First-principles data

| Formula | Space group | Theory | Result |
|---|---|---|---|
| Ce5Al | P6/mmm | r²SCAN | orbital-resolved DOS at EF for Ce 5d (eV⁻¹ per Ce atom) 0.57; orbital-resolved DOS at EF for Ce 4f (eV⁻¹ per Ce atom) 1.48; orbital-resolved DOS at EF for Al 3p (eV⁻¹ per Al atom) 0.14 |
| tetragonal SnNb5B2 | I4/mcm | r²SCAN | orbital-resolved DOS at EF for Nb 4d (eV⁻¹ per Nb atom) 0.57; orbital-resolved DOS at EF for Sn 5s (eV⁻¹ per Sn atom) 0.010; orbital-resolved DOS at EF for Sn 5p (eV⁻¹ per Sn atom) 0.048; orbital-resolved DOS at EF for B 2p (eV⁻¹ per B atom) 0.087 |
| Cu2AuSi | Pnma | r²SCAN | orbital-resolved DOS at EF for Cu 3d (eV⁻¹ per Cu atom) 0.16; orbital-resolved DOS at EF for Au 5d (eV⁻¹ per Au atom) 0.13; orbital-resolved DOS at EF for Si 3p (eV⁻¹ per Si atom) 0.61 |
| LaZnAs2 | P4/nmm | r²SCAN | orbital-resolved DOS at EF for La 5d (eV⁻¹ per La atom) 0.52; orbital-resolved DOS at EF for La 4f (eV⁻¹ per La atom) 0.12; orbital-resolved DOS at EF for Zn 3d (eV⁻¹ per Zn atom) 0.006; orbital-resolved DOS at EF for As 4s (eV⁻¹ per As atom) 0.017; orbital-resolved DOS at EF for As 4p (eV⁻¹ per As atom) 0.14 |
| Sr2Eu2SbAsO | I4mm | r2SCAN+rVV10 | orbital-resolved DOS at EF for As 4p (eV⁻¹ per As atom) 0.015; orbital-resolved DOS at EF for O 2p (eV⁻¹ per O atom) 0.016 |
| orthorhombic Sn2La3O | Pnma | r²SCAN | orbital-resolved DOS at EF for La 5d (eV⁻¹ per La atom) 0.27; orbital-resolved DOS at EF for La 4f (eV⁻¹ per La atom) 0.049; orbital-resolved DOS at EF for Sn 5s (eV⁻¹ per Sn atom) 0.007; orbital-resolved DOS at EF for Sn 5p (eV⁻¹ per Sn atom) 0.58; orbital-resolved DOS at EF for O 2p (eV⁻¹ per O atom) 0.024 |
| tetragonal Y5Ca3 | P4/mmm | r²SCAN | orbital-resolved DOS at EF for Ca 3d (eV⁻¹ per Ca atom) 0.36; orbital-resolved DOS at EF for Y 4d (eV⁻¹ per Y atom) 0.51 |
| orthorhombic AlPd8Sb2 | Immm | r²SCAN | orbital-resolved DOS at EF for Pd 4d (eV⁻¹ per Pd atom) 0.21; orbital-resolved DOS at EF for Al 3p (eV⁻¹ per Al atom) 0.29; orbital-resolved DOS at EF for Sb 5s (eV⁻¹ per Sb atom) 0.058; orbital-resolved DOS at EF for Sb 5p (eV⁻¹ per Sb atom) 0.39 |
| monoclinic SnCu2AgF8 | C2/m | r2SCAN+U | orbital-resolved DOS at EF for Ag 4d (eV⁻¹ per Ag atom) 0.10; orbital-resolved DOS at EF for Cu 3d (eV⁻¹ per Cu atom) 2.44; orbital-resolved DOS at EF for Sn 5s (eV⁻¹ per Sn atom) 0.046; orbital-resolved DOS at EF for Sn 5p (eV⁻¹ per Sn atom) 0.020; orbital-resolved DOS at EF for F 2p (eV⁻¹ per F atom) 0.10 |
| MgZrPd6 | P4/mmm | r²SCAN | orbital-resolved DOS at EF for Zr 4d (eV⁻¹ per Zr atom) 0.59; orbital-resolved DOS at EF for Pd 4d (eV⁻¹ per Pd atom) 0.58 |
| orthorhombic Rh6Mn5Si | Immm | r²SCAN | orbital-resolved DOS at EF for Mn 3d (eV⁻¹ per Mn atom) 0.27; orbital-resolved DOS at EF for Rh 4d (eV⁻¹ per Rh atom) 0.52; orbital-resolved DOS at EF for Si 3p (eV⁻¹ per Si atom) 0.18 |
| La7Pd5In6Ge3 | P-6 | r²SCAN | orbital-resolved DOS at EF for La 5d (eV⁻¹ per La atom) 0.78; orbital-resolved DOS at EF for La 4f (eV⁻¹ per La atom) 0.073; orbital-resolved DOS at EF for Pd 4d (eV⁻¹ per Pd atom) 0.14; orbital-resolved DOS at EF for In 5s (eV⁻¹ per In atom) 0.031; orbital-resolved DOS at EF for In 5p (eV⁻¹ per In atom) 0.48; orbital-resolved DOS at EF for Ge 4s (eV⁻¹ per Ge atom) 0.010 |
| tetragonal PdCaN | P42/mmc | r²SCAN | orbital-resolved DOS at EF for Ca 3d (eV⁻¹ per Ca atom) 0.13; orbital-resolved DOS at EF for Pd 4d (eV⁻¹ per Pd atom) 0.50; orbital-resolved DOS at EF for N 2p (eV⁻¹ per N atom) 0.52 |
| orthorhombic Y2Ge | Cmcm | r²SCAN | orbital-resolved DOS at EF for Y 4d (eV⁻¹ per Y atom) 0.34; orbital-resolved DOS at EF for Ge 4s (eV⁻¹ per Ge atom) 0.006; orbital-resolved DOS at EF for Ge 4p (eV⁻¹ per Ge atom) 0.047 |
| trigonal V8Ta3Zr | P3m1 | r²SCAN | orbital-resolved DOS at EF for Zr 4d (eV⁻¹ per Zr atom) 0.71; orbital-resolved DOS at EF for Ta 5d (eV⁻¹ per Ta atom) 0.68; orbital-resolved DOS at EF for V 3d (eV⁻¹ per V atom) 1.07 |
| monoclinic Nb2TaTiC4 | P2/m | r²SCAN | orbital-resolved DOS at EF for Ti 3d (eV⁻¹ per Ti atom) 0.45; orbital-resolved DOS at EF for Ta 5d (eV⁻¹ per Ta atom) 0.35; orbital-resolved DOS at EF for Nb 4d (eV⁻¹ per Nb atom) 0.58; orbital-resolved DOS at EF for C 2p (eV⁻¹ per C atom) 0.16 |
| orthorhombic Ag5Pt5Ca2 | Pmmm | r²SCAN | orbital-resolved DOS at EF for Ca 3d (eV⁻¹ per Ca atom) 0.11; orbital-resolved DOS at EF for Pt 5d (eV⁻¹ per Pt atom) 0.42; orbital-resolved DOS at EF for Ag 4d (eV⁻¹ per Ag atom) 0.044 |
| Ni8Sn2Sb | Immm | r²SCAN | orbital-resolved DOS at EF for Ni 3d (eV⁻¹ per Ni atom) 0.66; orbital-resolved DOS at EF for Sn 5s (eV⁻¹ per Sn atom) 0.050; orbital-resolved DOS at EF for Sn 5p (eV⁻¹ per Sn atom) 0.27; orbital-resolved DOS at EF for Sb 5s (eV⁻¹ per Sb atom) 0.038; orbital-resolved DOS at EF for Sb 5p (eV⁻¹ per Sb atom) 0.30 |
| tetragonal Bi4CuPd15 | P4/mmm | r²SCAN | orbital-resolved DOS at EF for Pd 4d (eV⁻¹ per Pd atom) 0.29; orbital-resolved DOS at EF for Cu 3d (eV⁻¹ per Cu atom) 0.10; orbital-resolved DOS at EF for Bi 6s (eV⁻¹ per Bi atom) 0.024; orbital-resolved DOS at EF for Bi 6p (eV⁻¹ per Bi atom) 0.36 |
| cubic InCo6Sc12 | Im-3 | r²SCAN | orbital-resolved DOS at EF for Sc 3d (eV⁻¹ per Sc atom) 0.62; orbital-resolved DOS at EF for Co 3d (eV⁻¹ per Co atom) 0.51; orbital-resolved DOS at EF for In 5s (eV⁻¹ per In atom) 0.004; orbital-resolved DOS at EF for In 5p (eV⁻¹ per In atom) 0.34 |
| orthorhombic Nb2ScC3 | Pnma | r²SCAN | orbital-resolved DOS at EF for Sc 3d (eV⁻¹ per Sc atom) 0.13; orbital-resolved DOS at EF for Nb 4d (eV⁻¹ per Nb atom) 0.37; orbital-resolved DOS at EF for C 2p (eV⁻¹ per C atom) 0.17 |
| monoclinic ZrScSr2O6 | C2/m | r²SCAN | orbital-resolved DOS at EF for Sr 4d (eV⁻¹ per Sr atom) 0.073; orbital-resolved DOS at EF for Sc 3d (eV⁻¹ per Sc atom) 0.025; orbital-resolved DOS at EF for Zr 4d (eV⁻¹ per Zr atom) 0.020; orbital-resolved DOS at EF for O 2p (eV⁻¹ per O atom) 0.98 |
| orthorhombic Ir3ZrSc2 | Cmmm | r²SCAN | orbital-resolved DOS at EF for Sc 3d (eV⁻¹ per Sc atom) 0.27; orbital-resolved DOS at EF for Zr 4d (eV⁻¹ per Zr atom) 0.34; orbital-resolved DOS at EF for Ir 5d (eV⁻¹ per Ir atom) 0.25 |
| ZrTi2Nb | P4/mmm | r²SCAN | orbital-resolved DOS at EF for Zr 4d (eV⁻¹ per Zr atom) 0.80; orbital-resolved DOS at EF for Ti 3d (eV⁻¹ per Ti atom) 0.88; orbital-resolved DOS at EF for Nb 4d (eV⁻¹ per Nb atom) 0.49 |